- Mn$_{5}$Ir$_{3}$Pd$_{4}$ [#123]: r2SCAN B$_{0}$ 177 GPa
- a-InZnGeO$_{x}$ (In:Zn:Ge = 36:36:28): r²SCAN+rVV10 (remark: a learned potential made the glass) ρ 5.785 g/cc, elastic modulus (E) 91.834 GPa, avg. CN of cations 4.821, average bond distance 2.009 Å, formation energy per atom (E$_{form}$) -1.723 eV/atom
- TiNb3In2C2 [P3m1]: r2SCAN imaginary dielectric function ε$_{2}$ (interband only) at 0.5 eV 59, imaginary dielectric function ε$_{2}$ (interband only) at 0.75 eV 33, imaginary dielectric function ε$_{2}$ (interband only) at 1 eV 29, imaginary dielectric function ε$_{2}$ (interband only) at 1.25 eV 29, imaginary dielectric function ε$_{2}$ (interband only) at 1.5 eV 21, imaginary dielectric function ε$_{2}$ (interband only) at 2 eV 17
- FrRb(O$_{2}$)$_{2}$ [#12]: HSE06 magnitude of the largest O magnetic moment within atomic spheres 0.32 μB